Simulation summary

Within r2SCAN+rVV10, Br2 Cl2 K6 S1 (C2/m) is found to have a formation enthalpy of -1.83 eV/atom.
Heusler Cu2ZrAl (Fm-3m) was studied in DFT (r2SCAN), where its λ equals 0.38, its percentage of the electron-phonon coupling constant λ from the three lowest branches equals 61 %, its Tc equals 0.14 K, its Tc (anisotropic) equals 0.15 K, its critical temperature Tc estimated with McMillan's equation equals 0.16 K and its Allen–Dynes Tc equals 0.16 K.
the (100) tetragonal CsAgCl2 surface (5.0-Å-thick slab) was studied in HSEsol, where its surface ionization energy equals 6.66 eV.
Cs2 In1 O4 Tl1 (P2/m) was studied in WC (remark: doubtful), where its orientationally averaged effective hole mass (harmonic average) equals 1.105 m0.